Lu3Y5O12 in P1 by r2SCAN (remark: signs depend on the cell's orientation) → piezoelectric coefficient e31 -0.01 C/m², piezoelectric coefficient e32 -0.01 C/m², piezoelectric coefficient e33 -0.02 C/m², piezoelectric coefficient e34 0.01 C/m², piezoelectric coefficient e35 0.01 C/m², piezoelectric coefficient e36 -0.01 C/m²
KB21H18 in C2 by r2SCAN (remark: signs depend on the cell's orientation) → piezoelectric coefficient e34 -0.03 C/m², piezoelectric coefficient e36 0.00 C/m²
Mg2CdO3 in Cc by r2SCAN (remark: signs depend on the cell's orientation) → piezoelectric coefficient e11 0.65 C/m², piezoelectric coefficient e12 -0.68 C/m², piezoelectric coefficient e13 0.00 C/m², piezoelectric coefficient e15 0.44 C/m², piezoelectric coefficient e24 0.45 C/m², piezoelectric coefficient e26 -0.65 C/m²
Zr2ON2 in P1 by r2SCAN (remark: signs depend on the cell's orientation) → piezoelectric coefficient e21 -0.04 C/m², piezoelectric coefficient e22 0.02 C/m², piezoelectric coefficient e23 0.16 C/m², piezoelectric coefficient e24 -0.01 C/m², piezoelectric coefficient e25 -0.04 C/m², piezoelectric coefficient e26 0.03 C/m²
Ag3NbSe4 in P-43m by r²SCAN+rVV10 and r²SCAN (remark: signs depend on the cell's orientation) → piezoelectric coefficient e14 -0.07 C/m²
Ca2CdP2 in Cmc21 by r2SCAN (remark: signs depend on the cell's orientation) → piezoelectric coefficient e15 0.07 C/m², piezoelectric coefficient e24 -0.20 C/m², piezoelectric coefficient e31 0.13 C/m², piezoelectric coefficient e32 -0.44 C/m², piezoelectric coefficient e33 0.66 C/m²
IrSi3As2 in P1 by r2SCAN (remark: signs depend on the cell's orientation) → piezoelectric coefficient e21 0.08 C/m², piezoelectric coefficient e22 -0.14 C/m², piezoelectric coefficient e23 0.05 C/m², piezoelectric coefficient e24 0.07 C/m², piezoelectric coefficient e25 0.00 C/m², piezoelectric coefficient e26 -0.05 C/m²
ZnAl2Te3Se in P1 by r²SCAN+rVV10 and r²SCAN (remark: signs depend on the cell's orientation) → piezoelectric coefficient e21 -0.01 C/m², piezoelectric coefficient e22 -0.03 C/m², piezoelectric coefficient e23 -0.03 C/m², piezoelectric coefficient e24 0.00 C/m², piezoelectric coefficient e25 0.06 C/m², piezoelectric coefficient e26 0.01 C/m²